r2SCAN predicts that Mg6ZnGa (#38) has an electrons per atom (filled shells, Zn 3d) of 10, a band centre from the Fermi level (filled shells, Zn 3d) of -7.46 eV, an electrons per atom (filled shells, Ga 4s) of 1.8, a band centre from the Fermi level (filled shells, Ga 4s) of -6.15 eV, an electrons per atom (filled shells, Ga 4p) of 3.5 and a band centre from the Fermi level (filled shells, Ga 4p) of -2.79 eV.

r²SCAN with HSE06 band edges gives a V_O center in cubic stannic oxide (#205) (under the most favorable growth conditions for the defect) (remark: further charges may be stable) a formation energy with Fermi level in mid gap of -1.34 eV.

r2SCAN predicts that SrCd3Ti4O12 (Im-3) has an electron density of states mass of 1.6 m_e, an effective density of conduction states at 300 K of 5.3e+19 per cm³, a distance to the next conduction band of 0.00 eV, a hole mass of 2.2 m_e, a hole density of states mass of 3.8 m_e and an effective density of valence states at 300 K of 1.9e+20 per cm³.

HSE06 predicts that C10HgMn2O10 (P-1) (at 4.5 GPa) has a theoretical band gap of 3.84 eV.

r²SCAN+rVV10, against HSE06's band edges predicts that a Li_Be center in MgBeTe2 (#33) has a dopant acceptor level above the valence-band top of 0.43 eV and a defect's deepest level, from the nearer band edge of 0.43 eV.

r²SCAN+U+rVV10 gives RaFe2I8 (P-1) a mean Bader charge (Ra) of 1.56 e, a mean Bader charge (Fe) of 1.15 e and a mean Bader charge (I) of -0.48 e.

HSE06 predicts that TiPo3O8 (#206) (remark: without LO-TO splitting) has a highest zone-center phonon of 795 cm⁻¹.

r2SCAN gives CaPt2Zn3 (Cmcm) a formation energy of -0.67 eV per atom.

HSE06 gives Pt2BrCl (#160) a theoretical band gap of 1.48 eV.

r²SCAN+rVV10 gives Rb3Ac2USe6 (C2/m) a hole mass (at 2° from a) of 24 m_e and a hole mass (along b) of 24 m_e.

r2SCAN predicts that Ba6Au3P (P21/c) has a theoretical band gap of 0.00 eV.

r²SCAN+U predicts that PbNi2ScO6 (#146) has a volume of 11.0 Å³ per atom.